Computed values

At the SevenNet-l3i5 (machine-learned potential) level, trigonal MgGeN2 (#156) shows a formation energy per atom of -0.41 eV atom⁻¹.
At the DFT-PBE level, tetragonal ThSbTe (#129) shows a formation energy per atom of -1.04 eV atom⁻¹.
According to DFT-PBEsol, Hf2Mo2CN3 (P3m1) has a formation energy per atom of -0.82 eV atom⁻¹.
At the DFT-PBEsol level, YRh2Si2 (I4/mmm) shows a formation energy per atom of -1.18 eV atom⁻¹.
According to DFT (r2SCAN), orthorhombic PdMg3 (#63) has a formation energy per atom of -0.39 eV atom⁻¹.
At the r2SCANh level, rhombohedral K2CdTe2O6 (#166) shows a formation energy per atom of -1.42 eV atom⁻¹.
At the revTPSS level, WAlC2 (P3m1) (remark: doubtful: it includes the strain energy of another functional's geometry) shows a formation energy per atom of 0.32 eV atom⁻¹.
At the DFT (r2SCAN) level, orthorhombic In5Y3 (#63) shows a formation energy per atom of -0.62 eV atom⁻¹.
According to r2SCAN+U, rhombohedral Co4BaO8 (#148) has a formation energy per atom of -1.34 eV atom⁻¹.
At the DFT-PBEsol level, hexagonal WTa2N3 (#187) shows a formation energy per atom of -0.96 eV atom⁻¹.
At the DFT-PBE level, trigonal TaHf2C2N (#164) (remark: doubtful: it includes the strain energy of another functional's geometry) shows a formation energy per atom of -1.16 eV atom⁻¹.
At the DFT (r2SCAN) level, BaAcTl2 (Amm2) (no spin) shows a formation energy per atom of -0.47 eV atom⁻¹.
According to r2SCAN+rVV10, orthorhombic Ag5PS4Cl2 (#38) has a formation energy per atom of -0.40 eV atom⁻¹.
According to DFT (r2SCAN), BaPdAgPb2 (Cmce) (no spin) has a formation energy per atom of -0.47 eV atom⁻¹.
According to vdW-DF-cx, trigonal Ag3Cs2Cl (#164) has a formation energy per atom of -0.66 eV atom⁻¹.
According to SevenNet-l3i5 (machine-learned potential), rhombohedral Al3S2 (#155) has a formation energy per atom of -0.08 eV atom⁻¹.
According to r2SCAN+rVV10, monoclinic BiGeTaO6 (#9) has a formation energy per atom of -2.23 eV atom⁻¹.
At the DFT-PBE level, Sr2MgPt3 (R-3m) shows a formation energy per atom of -0.80 eV atom⁻¹.
At the r2SCAN+rVV10 level, orthorhombic NiN2H6Br2 (#44) shows a formation energy per atom of -0.51 eV atom⁻¹.
At the DFT (r2SCAN) level, monoclinic ReCs3N3 (#12) shows a formation energy per atom of -0.43 eV atom⁻¹.
Experiment gives BaF2 (Fm-3m) a formation enthalpy of -1207.1 kJ/mol (298 K). According to DFT (r2SCAN), Ni2In-type BaF2 has a formation energy per atom of -4.09 eV atom⁻¹.
According to DFT (LDA), cubic BiCoTi (#216) has a formation energy per atom of -0.44 eV atom⁻¹.
According to r2SCAN+rVV10, KPaO3 (Pnma) has a formation energy per atom of -3.40 eV atom⁻¹.
According to DFT (r2SCAN), monoclinic GaNi2Ge (#4) has a formation energy per atom of -0.27 eV atom⁻¹.
According to r2SCAN+rVV10, orthorhombic VNiRb2S4 (#70) has a formation energy per atom of -1.20 eV atom⁻¹.
According to r2SCAN+rVV10, tetragonal VLiO2F2 (#109) has a formation energy per atom of -2.81 eV atom⁻¹.
At the vdW-DF-cx level, hexagonal Ru6YLaB4 (#191) (remark: doubtful: it includes the strain energy of another functional's geometry) shows a formation energy per atom of -0.45 eV atom⁻¹.
At the DFT-PBE level, TiTaRhAl (P4mm) shows a formation energy per atom of -0.45 eV atom⁻¹.
At the DFT (r2SCAN) level, tetragonal Pt2Fe5Mn (#115) shows a formation energy per atom of -0.20 eV atom⁻¹.
At the r2SCAN+rVV10 level, triclinic Co3Li6I14 (#2) shows a formation energy per atom of -0.76 eV atom⁻¹.
At the r2SCAN+rVV10 level, W2SeS3 (P-3m1) shows a formation energy per atom of -0.83 eV atom⁻¹.
According to r2SCAN+rVV10, Rb2PdTe2 (Immm) has a formation energy per atom of -0.89 eV atom⁻¹.